According to r²SCAN, Nb2IrZn (Pmmm) has a states at the Fermi level of 0.55 per eV per atom.

According to r2SCAN+rVV10, ZrTaSe4 (C2/m) has a states at the Fermi level of 0.35 per eV per atom.

According to r²SCAN, LaPt2Al2 (I4/mmm) has a states at the Fermi level of 0.62 per eV per atom.

According to r²SCAN, Sc4Rh3Au (P4/mmm) has a states at the Fermi level of 0.38 per eV per atom.

At the r²SCAN level, Rh4Sn3Ge (Pm) shows a states at the Fermi level of 0.39 per eV per atom.

At the r2SCAN+rVV10 level, La5Si2Sb2 (Cmce) shows a states at the Fermi level of 0.67 per eV per atom.

At the r²SCAN level, La2Au3Sn (Pmm2) shows a states at the Fermi level of 0.55 per eV per atom.

According to r²SCAN, V4P3 (Cmcm) has a states at the Fermi level of 0.57 per eV per atom.

At the r²SCAN level, Sr2NiRh2 (Cmce) shows a states at the Fermi level of 0.50 per eV per atom.

At the r²SCAN level, FeRuRhGa (F-43m) shows a states at the Fermi level of 0.38 per eV per atom.

At the r²SCAN level, Ba13Bi11O36 (P-1) shows a states at the Fermi level of 0.13 per eV per atom.

According to r²SCAN, CaHf4N5 (R-3m) has a states at the Fermi level of 0.25 per eV per atom.

At the r²SCAN level, ZrIr3B2 (P6/mmm) shows a states at the Fermi level of 0.35 per eV per atom.

According to r²SCAN, La3Pd2Cu (P21/m) has a states at the Fermi level of 0.76 per eV per atom.

At the r²SCAN level, ZrIr6Al5 (Cmmm) shows a states at the Fermi level of 0.24 per eV per atom.

According to r²SCAN, CaPd4Zn2In (R-3m) has a states at the Fermi level of 0.42 per eV per atom.

According to r²SCAN, Ti4TaC4 (I4/m) has a states at the Fermi level of 0.43 per eV per atom.

According to r²SCAN, NiPt4Zn3 (I4/mmm) has a states at the Fermi level of 0.32 per eV per atom.

At the r²SCAN level, Y3Ni4Zn4 (Immm) shows a states at the Fermi level of 0.50 per eV per atom.

According to r2SCAN+rVV10, Ba2IrN (I-42d) has a states at the Fermi level of 0.57 per eV per atom.

According to r2SCAN+rVV10, Ni3PdTe8 (C2/m) has a states at the Fermi level of 0.51 per eV per atom.

At the r²SCAN level, Mg2RhIr (Fm-3m) shows a states at the Fermi level of 0.56 per eV per atom.

According to r²SCAN, Mg3Ga7 (C2/m) has a states at the Fermi level of 0.33 per eV per atom.

At the r²SCAN level, Hf6Co5Rh (C2/m) shows a states at the Fermi level of 0.47 per eV per atom.